DFT results

| Compound | Symmetry | Case | Theory | Result |
|---|---|---|---|---|
| ordered Ba₀.₅Ca₀.₅Hf₀.₅Zr₀.₅O₃ | F4̄3m, No. 216 | - | r2SCAN | average volume of barium atoms by Bader partitioning 21.9 Å³; average volume of calcium atoms by Bader partitioning 14.2 Å³; average volume of hafnium atoms by Bader partitioning 9.6 Å³; average volume of zirconium atoms by Bader partitioning 9.7 Å³; average volume of oxygen atoms by Bader partitioning 14.5 Å³ |
| Sr₂Zn₂As₃ | C2/m, No. 12 | hydrogen interstitial defect | r²SCAN with HSE06 band edges | (+1/-1) thermodynamic transition level above the valence band edge 0.22 eV; (+1/-1) thermodynamic transition level below the conduction band edge 0.43 eV |
| La₂YScO₆ | P2₁/c, No. 14 | - | r2SCAN | highest lattice vibrational frequency 634 cm⁻¹; mean vibrational frequency 292 cm⁻¹; Debye temperature from the mean lattice vibrational frequency 561 K; widest gap in the phonon density of states 56 cm⁻¹; phonon zero-point energy E_ZP 54.4 meV atom⁻¹; specific heat capacity at constant volume c_V (T = 298 K) 0.407 J g⁻¹ K⁻¹ |
| Zr₆AlO | R3̄, No. 148 | - | r2SCAN | principal EFG component V_zz at the Zr site 1.67 ×10²¹ V/m²; EFG asymmetry parameter η at the Zr site 0.87; unsigned quadrupole coupling constant (QCC) of Zr 7.10 MHz; frequency of the uppermost Zr NQR line 1.92 MHz; principal EFG component V_zz at the Al site 0.93 ×10²¹ V/m²; EFG asymmetry parameter η at the Al site 0.00 |
| La₂Co₂PdP₄ | P4̄m2, No. 115 | - | r2SCAN | La 5d partial density of states at the Fermi level per eV per La atom 0.25; La 4f partial density of states at the Fermi level per eV per La atom 0.077; Co 3d partial density of states at the Fermi level per eV per Co atom 0.51; Pd 4d partial density of states at the Fermi level per eV per Pd atom 0.25; P 3p partial density of states at the Fermi level per eV per P atom 0.21 |
| ordered In₀.₂₅Ga₀.₅Al₀.₂₅Sb | I4̄2m, No. 121 | temperature: 300 | r²SCAN+rVV10 | lattice thermal conductivity along the most conductive direction at 300 K (BTE, r2SCAN) 18.24 W/(m·K); average lattice thermal conductivity κ_L at 300 K without isotope scattering (Boltzmann transport equation, r2SCAN) 17.52 W/(m·K); four-phonon contribution to the total scattering rate of heat-carrying phonons at 300 K (BTE, r2SCAN) 15.5 %; thermal-conductivity-weighted median phonon mean free path at 300 K from r2SCAN BTE calculations 405.3 nm; phononic thermal conductivity κ_ph parallel to the crystallographic a axis at 300 K from the BTE at the r2SCAN level 18.24 W/(m·K); lattice thermal conductivity along the b axis at 300 K (BTE, r2SCAN) 18.24 W/(m·K) |
| Li₂YNpCl₈ | P2/m, No. 10 | - | r²SCAN+rVV10 | Np magnetic moment 3.65 μ_B |
| Sc₄SiN₂S | P6̄m2, No. 187 | - | r2SCAN | cell volume per atom 14.7 A^3/atom |